DFT results

Q: What does DFT (r2SCAN) give for V2S3 in P21/m?
A: The volume of the unit cell (Z = 2) is 172.4 Å³.

Q: What does PET-MAD-S 1.6 (machine-learned potential) give for ZrTiGe2 in R-3m?
A: The volume of the unit cell (hexagonal axes) is 225.2 Å³ and the number of formula units Z is 3.

Q: What does r2SCAN+rVV10 give for KSb in P212121?
A: The volume of the unit cell (Z = 8) is 608.8 Å³.

Q: What does RPBE give for Sr3ZrHf2O9 in Cmmm?
A: The volume of the unit cell (Z = 2) is 439.8 Å³ and the volume per atom is 14.66 Å³.

Q: What does DFT (r2SCAN) give for MgHfF6 in Fm-3m?
A: The volume of the unit cell (Z = 4) is 495.1 Å³ and the volume per atom is 15.47 Å³.

Q: What does EAM (force field) give for Ta2CuAl3 in R-3m (remark: doubtful: it relaxed to a cell whose proportions differ from the given one's by over 8%)?
A: The volume of the unit cell (hexagonal axes) is 290.4 Å³, the number of formula units Z is 3 and the volume per atom is 16.13 Å³.

Task: estimate the DFT (r2SCAN) result for MgHf3N4 in Pm-3m.
Answer: volume of the unit cell (Z = 1) 90.24 Å³

Q: What does DFT (r2SCAN) give for CaRu2O6 in P-31m?
A: The volume of the unit cell (9 atoms) is 113.9 Å³.

Task: estimate the hybrid DFT (HSE06) result for B7N6P in R3m.
Answer: volume of the unit cell (hexagonal axes) 273.9 Å³ and number of formula units Z 3

Task: estimate the DFT-PBEsol result for ordered Nb0.3Ta0.7 in C2/m.
Answer: volume of the unit cell (20 atoms) 352.0 Å³

Task: estimate the DFT (r2SCAN) result for Co(IO3)2 in P21.
Answer: volume of the unit cell (18 atoms) 265.0 Å³ and volume per atom 14.72 Å³

Task: estimate the PET-OMAD-S (machine-learned potential) result for PtAl in I41/amd.
Answer: volume of the unit cell 114.7 Å³ and number of atoms in the cell 8

Task: estimate the SevenNet-l3i5 (machine-learned potential) result for GaAlO3 in R32.
Answer: volume of the unit cell (hexagonal axes, 30 atoms) 281.5 Å³

Q: What does r2SCAN+SOC give for HfRhPtZn in I-4m2?
A: The volume of the unit cell is 124.1 Å³ and the number of atoms in the cell is 8.

Task: estimate the DFT (LDA) result for CsKS2 in Imm2.
Answer: volume of the unit cell 278.5 Å³ and number of formula units Z 2

Q: What does DFT (r2SCAN) give for Y2ZrScSn4 in Cm?
A: The volume of the unit cell is 406.7 Å³ and the number of formula units Z is 2.